According to r2SCAN meta-GGA, Hf3RhZn2 intermetallic [P4/mmm] has a computed band-gap energy of 0.00 eV.